Simulation summary

cubic perovskite BaMoO3, bands: r2scan, kelvin: 600; r2SCAN+DMFT on the frontier bands at 600 K, paramagnetic; PM-phase bandgap Eg with the frontier bands treated in DMFT: 0.0 eV; paramagnetic-state persistent on-site moment (one Cartesian component) from dynamical mean-field theory on the frontier bands: 0.6 μB